Zr4GaSnC2 (P-6m2) by DFT (r2SCAN) → modulus of rigidity (G) 94.5 GPa, Young's modulus E 231 GPa, Poisson's coefficient ν 0.22, calculated density 6.83 g/cm^3, bulk modulus −V(∂P/∂V) 138 GPa, universal anisotropy index (5G_V/G_R + K_V/K_R − 6) 0.01
CoGaWO6 (P42nm) by r2SCAN+U → modulus of rigidity (G) 121 GPa, Young's modulus E 311 GPa, Poisson's coefficient ν 0.29, calculated density 7.56 g/cm^3, bulk modulus −V(∂P/∂V) 240 GPa, universal anisotropy index (5G_V/G_R + K_V/K_R − 6) 1.4
C2H7ClN4O4S (P-1) by r2SCAN+rVV10 → modulus of rigidity (G) 7.2 GPa, Young's modulus E 19.1 GPa, Poisson's coefficient ν 0.32, calculated density 1.88 g/cm^3, bulk modulus −V(∂P/∂V) 14.3 GPa, universal anisotropy index (5G_V/G_R + K_V/K_R − 6) 4.5
antifluorite K2O by r2SCAN+rVV10 → modulus of rigidity (G) 16 GPa, Young's modulus E 40 GPa